At the DFT-HSE06 level, CsErZnTe3 (Cmcm) shows a unit-cell volume (24 atoms) of 881.8 Å³ and a volume per atom of 36.74 Å³.
At the DFT-PBEsol level, orthorhombic La4Se3SF4 (Fmm2, no. 42) shows a unit-cell volume of 975.0 Å³ and a number of formula units Z of 4.
According to r²SCAN+SOC, orthorhombic Ba2Pt4Cu5Au (Cmmm, no. 65) has a unit-cell volume (24 atoms) of 439.8 Å³ and a volume per atom of 18.32 Å³.
According to r²SCAN+rVV10, TlPbRuCl6 (P-31c) has a unit-cell volume (18 atoms) of 525.8 Å³.
At the DFT-PBEsol level, tetragonal Hf2ZrNi (P4/mmm, no. 123) shows a unit-cell volume of 73.97 Å³ and a number of formula units Z of 1.
According to DFT-r2SCAN, monoclinic CuHg2InS4 (Cm, no. 8) has a unit-cell volume of 377.0 Å³ and a number of atoms in the cell of 16.
According to DFT-r2SCAN, cubic Nb6ReRh (Pm-3, no. 200) has a unit-cell volume (Z = 1) of 137.3 Å³ and a volume per atom of 17.16 Å³.
According to DFT-r2SCAN, NiAs-type molybdenum mononitride (P63/mmc, no. 194) has a unit-cell volume of 40.20 Å³, a number of atoms in the cell of 4 and a volume per atom of 10.05 Å³.
At the DFT-r2SCAN level, MgZn2Se2Te (Imm2) shows a unit-cell volume (Z = 2) of 310.7 Å³ and a volume per atom of 25.89 Å³.
According to HISS, cubic Zr3Pd (Pm-3n, no. 223) has a unit-cell volume (Z = 2) of 164.1 Å³ and a volume per atom of 20.51 Å³.
According to r²SCAN+U, Mg5Ni2O8 (Immm) has a unit-cell volume of 288.3 Å³, a number of formula units Z of 2 and a volume per atom of 9.610 Å³.
At the EAM (force field) level, PtAu (P4/mmm) shows a unit-cell volume (2 atoms) of 31.93 Å³ and a volume per atom of 15.96 Å³.
According to DFT-r2SCAN, tetragonal CsKPb2F6 (I-42m, no. 121) has a unit-cell volume of 418.8 Å³ and a number of formula units Z of 2.
At the PET-OMat-S (machine-learned potential) level, tetragonal RuCoNi2Si8 (P4mm, no. 99) shows a unit-cell volume (Z = 1) of 163.8 Å³ and a volume per atom of 13.65 Å³.
At the DFT-r2SCAN level, Ti11B18C2 (R-3m) shows a unit-cell volume (hexagonal axes, Z = 3) of 811.9 Å³.
According to rev-vdW-DF2, Ag2PdO2 (Immm) has a unit-cell volume of 137.2 Å³ and a number of formula units Z of 2.
According to DFT-r2SCAN, hexagonal HfTa6P4 (P-6m2, no. 187) has a unit-cell volume (11 atoms) of 177.3 Å³ and a volume per atom of 16.12 Å³.
At the DFT-PBE level, tetragonal GeSi2N4 (I-42d, no. 122) shows a unit-cell volume of 292.4 Å³ and a number of formula units Z of 4.
According to AM05, monoclinic Ag4PbSiS6 (Cm, no. 8) has a unit-cell volume of 548.2 Å³ and a number of formula units Z of 2.
According to r²SCAN+rVV10, tetragonal silver tetrabromoaluminate (AgAlBr4) (P-42c, no. 112) has a unit-cell volume (Z = 2) of 381.7 Å³.
At the DFT-PBE level, hexagonal LuOs3B2 (P6/mmm, no. 191) shows a unit-cell volume of 80.08 Å³, a number of atoms in the cell of 6 and a volume per atom of 13.35 Å³.
At the r²SCAN+rVV10 level, orthorhombic AsTeI (Pnma, no. 62) shows a unit-cell volume of 381.6 Å³, a number of atoms in the cell of 12 and a volume per atom of 31.80 Å³.
According to DFT-PBEsol, L10 NiPt has a unit-cell volume of 25.64 Å³ and a number of atoms in the cell of 2.
At the r²SCAN+SOC level, orthorhombic scandium monosilicide (ScSi) (Pnma, no. 62) shows a unit-cell volume of 144.4 Å³, a number of atoms in the cell of 8 and a volume per atom of 18.05 Å³.
At the DFT-r2SCAN level, rhombohedral ZnHg4Te5 (R3m, no. 160) shows a unit-cell volume (hexagonal axes) of 1023 Å³, a number of formula units Z of 3 and a volume per atom of 34.09 Å³.
According to r²SCAN+rVV10, InAl3B2N6 (Cm) has a unit-cell volume of 277.7 Å³ and a number of formula units Z of 2.
At the DFT-r2SCAN level, tetragonal Ta3C2 (P4/nmm, no. 129) shows a unit-cell volume of 126.4 Å³ and a number of atoms in the cell of 10.
At the DFT-r2SCAN level, RbLa2Ti2TaO10 (P4mm) shows a unit-cell volume of 227.4 Å³ and a number of formula units Z of 1.
At the MACE-MPA-0 (machine-learned potential) level, monoclinic Ti2V2C3 (C2/m, no. 12) shows a unit-cell volume of 152.2 Å³ and a number of atoms in the cell of 14.
At the DFT-r2SCAN level, triclinic Cu5RuO4 (P-1, no. 2) shows a unit-cell volume of 905.6 Å³ and a number of atoms in the cell of 80.
According to DFT-r2SCAN, LaRhPdGa2 (I-4m2) has a unit-cell volume of 191.1 Å³ and a number of atoms in the cell of 10.
According to HSE06+D3, InAsS4 (I-4) has a unit-cell volume of 291.2 Å³ and a number of formula units Z of 2.